Computed values

When Lu2GeO5 (space group P21/c) is calculated with r2SCAN, the energy above the convex hull is 13 meV/atom, the atomisation energy per atom is 6.49 eV atom⁻¹ and the volumetric mass density is 8.14 g cm⁻³.

When monoclinic SrNpN3 (space group C2/m, no. 12) is calculated with r2SCAN, the strontium electric field gradient (Vzz) is -2.53 ×10²¹ V/m², the asymmetry parameter of the electric field gradient at Sr is 0.39, the magnitude of the Sr quadrupole coupling constant is 18.7 MHz and the highest Sr NQR frequency is 3.07 MHz.